{"compound": "La3SbO3", "space_group": "C2/m", "method": "r2SCAN shifted to the HSE06 gap", "long-wavelength limit of the optical refractive index n_∞": 2.81, "high-frequency dielectric constant ε_∞": 7.90, "index of refraction at 589 nm": 2.86, "long-wavelength birefringence": 0.407, "Δn(589 nm)": 1.182, "direct absorption edge (α = 1 μm⁻¹) [eV]": 1.48}
{"compound": "RbNa2H3", "space_group": "Immm", "system": "+0.75% uniaxial strain along [001]", "method": "mBEEF", "strain energy [meV atom⁻¹]": 0.212, "uniaxial stress σ (positive in tension) [GPa]": 0.106}
{"compound": "Pb3ZnSe2Te2", "space_group": "R3m", "method": "DFT-PBEsol", "atomic volume [Å³/atom]": 28}
{"compound": "quartz (silica)", "space_group": "P3221", "system": "O-site N paired with Si-site Mg", "method": "DFT-HSE06", "remark": "Mg_Si–N_O can rearrange into a lower defect; the host may rearrange around Mg_Si(0)", "E_b (positive if bound) for neutral defects [eV]": 2.82}
{"compound": "ζ-niobium pentoxide", "system": "Nb-site In", "method": "r2SCAN with HSE06 band edges", "remark": "further charges may be stable", "ZPL position for electron capture by a center of charge -1 [eV]": 2.95, "lattice relaxation energy for electron capture by the -1 charge state [eV]": 1.34, "average phonon energy ⟨ħω⟩ for electron trapping at a defect of charge -1 [meV]": 54, "HR factor S, lower limit (e⁻ capture, charge state -1)": 24.9, "classical electron capture barrier ΔE_b (initial charge -1) [eV]": 0.49, "emission peak energy for radiative electron capture in charge state -1 [eV]": 1.62}
{"compound": "ThI3Cl", "space_group": "C2/m", "method": "r2SCAN+rVV10", "hole effective mass at 6° from [10−1] [m_e]": 0.85, "hole effective mass along the b axis [m_e]": 0.95, "hole effective mass at 16° from [101] [m_e]": 6.8}
{"compound": "O3-NaVS2", "space_group": "R-3m", "method": "DFT-r2SCAN", "remark": "without LO-TO splitting", "highest phonon wavenumber at q = 0 (without LO–TO splitting) [cm^-1]": 347}
{"compound": "Ag12ZnAl6", "space_group": "R-3", "method": "DFT-r2SCAN", "Im ε_inter at ħω = 0.5 eV": 163, "Im ε_inter at ħω = 0.75 eV": 71, "Im ε_inter at ħω = 1 eV": 39, "Im ε_inter at ħω = 1.25 eV": 30, "Im ε_inter at ħω = 1.5 eV": 24, "Im ε_inter at ħω = 2 eV": 17}
{"compound": "Ag2FeInO4", "space_group": "C2/m", "method": "N12", "max. atomic spin moment m_s [μ_B]": 3.537}
{"compound": "Ba2GeTe2Se2", "space_group": "P21/m", "method": "r2SCAN+rVV10", "calculated density [g/cm^3]": 5.34, "E_hull (compound itself excluded from the hull) [meV atom⁻¹]": -10, "E_coh [eV/atom]": 4.16}
{"compound": "B20 osmium monosilicide", "method": "DFT-r2SCAN", "maximum longitudinal piezoelectric coefficient e_33* [C m⁻²]": 1.51, "maximum longitudinal piezoelectric strain constant [pC/N]": 4.5, "maximum shear piezoelectric response d_shear [pC/N]": 7.9, "hydrostatic d coefficient magnitude [pC/N]": 0.0, "largest longitudinal open-circuit electric field per unit uniaxial stress [mV m/N]": 15.0, "largest electromechanical coupling k_t² [%]": 1.7}
{"compound": "C20H14CuO10", "space_group": "P-1", "method": "DFT-HSE06", "calculated energy gap [eV]": 3.4}
{"compound": "CsMn4O8", "space_group": "C2/m", "method": "r2SCAN+U", "N_v at 300 K [cm^-3]": 1.4e+20, "E(VB) − E(VB−1) in the spin channel of the valence-band maximum [eV]": 2.02, "splitting between the highest spin-up and highest spin-down valence states [eV]": 1.71}
{"compound": "CsAgNiF5", "space_group": "Imma", "method": "r2SCAN+U shifted to the HSE06 gap", "calculated absorption edge offset above E_g [eV]": 0.18, "direct absorption edge (α = 10 μm⁻¹) [eV]": 2.56, "direct absorption coefficient at 589 nm [per μm]": 0.53, "maximum theoretical PV efficiency for a 0.5-micrometer-thick absorber (direct absorption only) [%]": 17.9}
{"compound": "K2PtS15", "space_group": "Cc", "method": "r2SCAN+rVV10", "dE_g/dP [meV/GPa]": -82.1, "calculated volumetric deformation potential of the energy gap [eV]": 1.22, "calculated volume deformation potential of the minimum direct band gap [eV]": 1.11, "bulk modulus −V(∂P/∂V) [GPa]": 14.9}
{"compound": "KYCu2O4", "space_group": "P4/mmm", "system": "at 600 K", "method": "DFT-r2SCAN", "lattice thermal conductivity along the a axis within a single 100 nm grain [W/m·K]": 4.6, "lattice thermal conductivity along the b axis within a single 100 nm grain [W/m·K]": 4.6, "c-axis κ_ph within one 100 nm crystallite [W/m·K]": 1.0}
{"compound": "RuGa3", "space_group": "P42/mnm", "method": "DFT-r2SCAN", "ω_LO,max [cm^-1]": 345}
{"compound": "cubic PbS(100)/orthorhombic BaTiO3(010) junction, fit 2", "method": "r2SCAN+rVV10", "work of interfacial separation [J/m^2]": 0.545, "smallest cross-interface atomic separation [Å]": 2.39, "interfacial dipole energy [eV]": -0.0389}
{"compound": "Rb2PbMnCl6", "space_group": "Fm-3m", "method": "r2SCAN+U+rVV10", "calculated energy gap [eV]": 3.5}
{"compound": "hexagonal Ta2AlC(0001) on a cubic BN(110) substrate", "method": "r2SCAN+rVV10 with HSE06 band edges", "remark": "this method failed a lab check: a barrier's change between two metals on one substrate", "n-type Schottky barrier [eV]": 3.18, "p-type Schottky barrier [eV]": 2.61}
{"compound": "Co4IrPtNi2Al8", "space_group": "Fmm2", "system": "on the lattice of Ru4IrPtNi2Al8", "method": "DFT-r2SCAN", "mean NN distance [Å]": 2.522, "first-shell ⟨d⟩ at the Co site [Å]": 2.658}
{"compound": "Mg2PtSi", "space_group": "P63/mmc", "method": "r2SCAN with spin–orbit coupling", "remark": "The undoped crystal's own electrons and holes change the coefficient by 10 μV/K or more up to 10²¹ per cm³ at 300 K, up to 10²¹ at 600 K and up to 10²¹ at 900 K, and the second set's often at heavier doping and lower temperature too. Those values hang on the overlap, and on giving electrons and holes the same relaxation time", "intrinsic σ/τ at 300 K [×10¹⁸ per Ω m s]": 380, "intrinsic σ/τ at 600 K [×10¹⁸ per Ω m s]": 380, "intrinsic σ/τ at 900 K [×10¹⁸ per Ω m s]": 380}
{"compound": "samarium gallium garnet", "space_group": "Ia-3d", "method": "DFT-r2SCAN", "elastic tensor component C11 [GPa]": 287, "elastic tensor component C12 [GPa]": 118, "elastic tensor component C44 [GPa]": 88.4, "experiment": "C11 = 280.76 GPa (garnet), C12 = 113.5 GPa (garnet), C44 = 86 GPa (garnet)"}
{"compound": "cesium hexafluorotitanate", "space_group": "P-3m1", "method": "DFT-r2SCAN", "Pugh's ratio B/G": 2.09, "compressional wave velocity [km/s]": 3.14, "transverse elastic wave velocity v_t [km/s]": 1.69, "average elastic wave velocity v_m [km/s]": 1.89, "T_Debye [K]": 213, "minimal lattice thermal conductivity (k_min) [W/m·K]": 0.52}